Calculated properties

We ran r2SCAN on Fe(OH)2F (Cc) and found that its cell volume V is 209.3 Å³ and its number of formula units Z is 4. When monoclinic ScOF (P21/c) is calculated with r2SCAN, the unit cell volume is 137.2 Å³ and the number of atoms in the cell is 12. When La5Ag4Zn (P4/mmm) is calculated with PBEsol, the cell volume is 261.3 Å³ and the number of atoms in the cell is 10. We ran r2SCAN on Nd3Rh4Ge13 (Pm-3n) and found that its volume of the conventional unit cell (40 atoms) is 746.0 Å³ and its volume per atom is 18.65 Å³. We ran PBEsol on hexagonal TiB<sub>2</sub> and found that its unit cell volume (3 atoms) is 25.12 Å³ and its volume per atom is 8.373 Å³. When orthorhombic Co<sub>4</sub>SiGe (Pmn2<sub>1</sub>) is calculated with r2SCAN (remark: doubtful), the unit cell volume (12 atoms) is 130.8 Å³. We ran MACE-MPA-0 (machine-learned potential) on Ir4As4Te3Se (R3) and found that its unit cell volume (hexagonal axes) is 714.8 Å³ and its number of formula units Z is 3. We ran r2SCAN+rVV10 on triclinic YPTeSe<sub>3</sub> (P-1) and found that its volume of the unit cell (12 atoms) is 331.0 Å³. When tetragonal UNi<sub>2</sub>Si<sub>2</sub> (I4/mmm) is calculated with r2SCAN, the unit-cell volume (Z = 2) is 149.4 Å³ and the volume per atom is 14.94 Å³. We ran r2SCAN on cubic CuSe (F-43m) and found that its volume of the conventional unit cell (8 atoms) is 161.7 Å³. We ran PET-MAD-S 1.6 (machine-learned potential) on orthorhombic WMoN<sub>2</sub> (Pmc2<sub>1</sub>) and found that its conventional cell volume is 80.87 Å³ and its number of atoms in the cell is 8. We ran SevenNet-l3i5 (machine-learned potential) on cubic MgYCu<sub>2</sub> (Fm-3m) and found that its unit cell volume (Z = 4) is 290.9 Å³. We ran r2SCAN on hexagonal Mg<sub>3</sub>Ru<sub>2</sub>PdSn<sub>3</sub> (P-62m) and found that its unit cell volume (Z = 1) is 159.3 Å³ and its volume per atom is 17.70 Å³. When monoclinic PbFe<sub>7</sub>Sc<sub>15</sub>InS<sub>32</sub> (Cm) is calculated with r2SCAN, the volume of the conventional unit cell is 2368 Å³ and the number of atoms in the cell is 112. We ran PET-OMat-S (machine-learned potential) on tetragonal CaTiPb<sub>2</sub>O<sub>6</sub> (P4mm) and found that its volume of the conventional unit cell (10 atoms) is 150.7 Å³ and its volume per atom is 15.07 Å³. We ran PBEsol on tetragonal Sc<sub>2</sub>GaN<sub>3</sub> (I4/mmm) and found that its cell volume is 128.5 Å³ and its number of atoms in the cell is 12.